Within r2SCAN+rVV10, Bi3 Sr1 Zr1 in Pbcm is found to have a quadrupole coupling size (Zr) of 30.1 MHz and a highest NQR line (Zr) of 8.92 MHz. Within r2SCAN+rVV10, As1 Cs1 Mn1 in P4/nmm is found to have a quadrupole coupling size (Mn) of 20.2 MHz, a highest NQR line (Mn) of 6.06 MHz, a field gradient Vzz (As) of -0.20 ×10²¹ V/m², a field gradient's asymmetry (As) of 0.00, a quadrupole coupling size (As) of 1.53 MHz and a highest NQR line (As) of 0.763 MHz. RbBiHgI6 in P312 was studied in r2SCAN+rVV10, where its quadrupole coupling size (Bi) equals 5.87 MHz, its highest NQR line (Bi) equals 0.978 MHz, its field gradient Vzz (I) equals -34.4 ×10²¹ V/m², its field gradient's asymmetry (I) equals 0.57, its quadrupole coupling size (I) equals 573 MHz and its highest NQR line (I) equals 163 MHz. Li2TaNbO4 in P-6m2 was studied in DFT-r2SCAN, where its quadrupole coupling size (Ta) equals 1148 MHz, its highest NQR line (Ta) equals 246 MHz, its field gradient Vzz (Nb) equals 3.17 ×10²¹ V/m², its field gradient's asymmetry (Nb) equals 0.00, its quadrupole coupling size (Nb) equals 24.5 MHz and its highest NQR line (Nb) equals 4.09 MHz. Within r2SCAN+rVV10, LaUO2I2 in P4mm is found to have a quadrupole coupling size (O) of 0.522 MHz and a highest NQR line (O) of 0.156 MHz. Within DFT-r2SCAN, Al4 La1 Mn1 in Cmcm is found to have a quadrupole coupling size (Mn) of 24.8 MHz and a highest NQR line (Mn) of 7.42 MHz. Within r2SCAN+U, I1 Mn1 Ni1 O6 in C2/c is found to have a quadrupole coupling size (Mn) of 31.2 MHz, a highest NQR line (Mn) of 8.89 MHz, a field gradient Vzz (I) of -9.70 ×10²¹ V/m², a field gradient's asymmetry (I) of 0.02, a quadrupole coupling size (I) of 161 MHz and a highest NQR line (I) of 48.4 MHz. Within r2SCAN+U, Cu1 F6 K2 Pd1 in I4/mmm is found to have a quadrupole coupling size (Cu) of 126 MHz and a highest NQR line (Cu) of 62.8 MHz. Within DFT-r2SCAN, Ba2 Ga2 Ge2 P1 in C2/m is found to have a quadrupole coupling size (Ga) of 18.2 MHz, a highest NQR line (Ga) of 10.2 MHz, a field gradient Vzz (Ge) of -6.99 ×10²¹ V/m², a field gradient's asymmetry (Ge) of 0.01, a quadrupole coupling size (Ge) of 33.2 MHz and a highest NQR line (Ge) of 5.52 MHz. Au1 Ca1 Sc1 Te3 in Cmcm was studied in r2SCAN+rVV10, where its quadrupole coupling size (Sc) equals 11.1 MHz and its highest NQR line (Sc) equals 2.30 MHz. Ba2 La1 Nb1 O6 in R-3 was studied in DFT-r2SCAN, where its quadrupole coupling size (La) equals 36.2 MHz, its highest NQR line (La) equals 7.76 MHz, its field gradient Vzz (Nb) equals 0.63 ×10²¹ V/m², its field gradient's asymmetry (Nb) equals 0.00, its quadrupole coupling size (Nb) equals 4.86 MHz and its highest NQR line (Nb) equals 0.809 MHz. Within DFT-r2SCAN, Cu1 Mn2 Ti3 in P4/mmm is found to have a quadrupole coupling size (Cu) of 4.92 MHz and a highest NQR line (Cu) of 2.46 MHz.